First-principles data

DFT (r2SCAN) gives hexagonal TaZn$_3$(0001) surface (P6$_3$/mmc, no. 194) (15.5 Å thick film) a vacuum work function of 4.29 eV.
r2SCAN+rVV10 predicts that trigonal La$_4$Ir$_9$B$_2$(10-10) surface (P-3m1, no. 164) has a surface formation energy of 2.24 J m-2.
r2SCAN+U predicts that Li4MnF7 (P-1) has an effective mass m$_n$* for electrons 2° away from [101] of 6.2 m0 and an effective mass m$_n$* for electrons 19° away from [10−1] of 10 m0.
r2SCAN+rVV10 predicts that the BN(110) (zinc blende type)/Ir(111) interface (remark: this method failed its lab check) has a work of separation of 2.04 J m-2, a W$_{adh}$ (upper limit 2 × metal surface energy) of 2.04 J m-2 and an equilibrium contact angle of 107 degrees.
r2SCAN+U predicts that triclinic K$_2$InVF$_6$ (P-1, no. 2) has a hole effective mass along a direction 3° from [11−1] of 5.7 m0 and a hole effective mass along a direction 2° from [1−11] of 12 m0.
r2SCAN+U gives tetragonal CsBa$_2$Cr$_2$F$_{11}$(101) surface (I4/mmm, no. 139) (half a layer of Cs termination above 2 F) a surface formation energy of 0.39 J m-2.
r2SCAN with HSE06 band edges gives N on O's site in Sm2CoScO6 (P21/c) (site 4e at 0.14 0.21 0.45, in the growth that favours it most) a formation energy E$_f$ of the defect with charge +1 for a Fermi level at the top of the valence band of 1.76 eV, a formation energy E$_f$ of the defect with charge 0 for a Fermi level at the top of the valence band of 3.53 eV and a formation energy E$_f$ of the defect with charge -1 for a Fermi level at the top of the valence band of 5.84 eV.
r2SCAN+rVV10 gives trigonal Ag$_2$ScSbO$_5$ (P3, no. 143) a mass per unit volume of 6.41 g/cm3, an energy relative to competing phases of 38 meV per atom and a cohesive energy of the solid of 4.83 eV atom⁻¹.
r2SCAN+U gives rhombohedral ZnMnSn$_2$O$_6$ (R3, no. 146) an electron occupation of the 5p subshell per tin atom of 0.9, a normalized first moment of the occupied Sn 5p projected density of states about the VBM of -4.87 eV, an electron occupation of the 2p subshell per oxygen atom of 5.1 and a normalized first moment of the occupied O 2p projected density of states about the VBM of -3.50 eV.
DFT (r2SCAN) gives orthorhombic GdRhPt (Imma, no. 74) a principal EFG component V$_{zz}$ at the Rh site of -7.91 ×10²¹ V/m² and a Rh quadrupolar asymmetry parameter η$_Q$ of 0.17.
DFT (r2SCAN) predicts that orthorhombic Nb$_6$ZnSn (Cmmm, no. 65) has a N(E$_F$) with SOC of 0.63 per eV per atom.
r2SCAN+U shifted to the HSE06 gap gives monoclinic TlAg$_2$CrF$_8$ (P2/m, no. 10) a zero-frequency electronic refractive index of 1.75, a clamped-ion dielectric permittivity ε(∞) of 3.06, an index of refraction n for 589 nm light of 1.88, a double refraction at long wavelengths of 0.212, an optical birefringence at 589 nm of 0.342 and a direct optical absorption onset E$_{onset}$ at 1 μm⁻¹ of 2.36 eV.
r2SCAN+SOC predicts that n-type carriers in orthorhombic Tb$_2$SnS$_5$ (Pbam, no. 55) (remark: The undoped crystal's own electrons and holes change the coefficient by 10 μV/K or more up to 10¹⁸ per cm³ at 600 K and up to 10¹⁹ at 900 K, and the second set's often at heavier doping and lower temperature too. Those values hang on the gap, and on giving electrons and holes the same relaxation time. r2SCAN usually makes a gap too narrow. In the DFT code and without spin-orbit coupling, HSE06 gives these bands a gap of 0.93 eV) has a thermoelectric power at room temperature and a carrier density of 1e+18 cm⁻³ of -320 μV K⁻¹, a thermoelectric power at room temperature and a carrier density of 1e+19 cm⁻³ of -145 μV K⁻¹ and a thermoelectric power at room temperature and a carrier density of 1e+20 cm⁻³ of -56 μV K⁻¹.
DFT (r2SCAN) predicts that monoclinic BaAg$_2$GeS$_3$Se (P2$_1$, no. 4) (biaxial ε$_∥$ = -2%, (100) plane) has an elastic strain energy of 4.128 meV per atom and an avg. in-plane stress (+ = tension) of -1.292 GPa.
hybrid DFT (HSE06) predicts that B on Al's site next to C on N's site in wurtzite AlN (P63mc) (remark: shallow levels aren't counted) has a most negative stable charge state of -1 e.
DFT (r2SCAN) predicts that monoclinic ordered CuBSe$_{1.5}$S$_{0.5}$ (C2, no. 5) (remark: signs depend on the cell's orientation) has a second-harmonic generation coefficient d23 of 9.67 pm/V, a second-harmonic generation coefficient d14 of 9.37 pm/V, a second-harmonic generation coefficient d16 of -9.10 pm/V and a second-harmonic generation coefficient d22 of 0.74 pm/V.
DFT (r2SCAN) predicts that orthorhombic CaNiPd (Imma, no. 74) has a bare intraband plasma frequency ħω_p of 3.46 eV, a minimum principal-axis bare plasma energy ħω_p,min of 3.32 eV, a lowest volume plasmon energy E$_p$ of 8.66 eV, a Q$_{LSP}$ (−ε′/ε″) at 633 nm of 0.39, a fraction of incident sunlight absorbed by an opaque specimen of 40 % and a T$_{lum}$ (film thickness 10 nm) of 30 %.
DFT (r2SCAN) gives monoclinic Ir$_3$Te$_2$Se$_4$ (C2/m, no. 12) an average interband contribution to Im(ε) in the 800–2500 nm range of 13.
r2SCAN+rVV10 shifted to the HSE06 gap gives triclinic C$_{14}$H$_{26}$N$_2$O$_{12}$Zn (P-1, no. 2) an index of refraction at 589 nm along a principal axis tilted 15° from a of 1.48, an index of refraction at 24° to the b-axis for a wavelength of 589 nm of 1.73 and a refractive index (589 nm, 32° from c) of 1.84.
DFT (r2SCAN) predicts that trigonal NiAuIn$_2$ (P-3m1, no. 164) has a shear modulus of 28 GPa and an elastic modulus (E) of 76 GPa.
r2SCAN+U predicts that SrMnP2O7 (P21/c) has a vibrational Helmholtz free energy at 50 K of 87 meV per atom, a vibrational Helmholtz free energy at 100 K of 86 meV per atom, a vibrational Helmholtz free energy at 200 K of 77 meV per atom, a vibrational Helmholtz free energy at 298 K of 61 meV per atom, a vibrational Helmholtz free energy at 600 K of -19 meV per atom and a vibrational Helmholtz free energy at 1000 K of -177 meV per atom.
DFT (r2SCAN) predicts that tetragonal Pr$_2$ReO$_5$ (I4/m, no. 87) has a principal EFG component V$_{zz}$ at the Re site of 54.1 ×10²¹ V/m², a Re quadrupolar asymmetry parameter η$_Q$ of 0.00, a modulus of the rhenium nuclear quadrupole coupling e²Qq/h of 2538 MHz and a max. NQR freq. (Re) of 762 MHz.
DFT (r2SCAN) gives monoclinic Cu$_2$Sc$_2$Ge$_4$O$_{13}$ (P2$_1$/m, no. 11) (T = 600 K) a phonon frequency below which 50% of the heat is carried for a grain size of 100 nm of 67 cm⁻¹ and a phonon frequency below which 90% of the heat is carried for a grain size of 100 nm of 293 cm⁻¹.
DFT (r2SCAN) gives Zr3Co2Ga3 (Cmcm) a principal EFG component V$_{zz}$ at the Co site of 4.47 ×10²¹ V/m², a Co quadrupolar asymmetry parameter η$_Q$ of 0.18, a modulus of the cobalt nuclear quadrupole coupling e²Qq/h of 45.3 MHz and a max. NQR freq. (Co) of 9.68 MHz.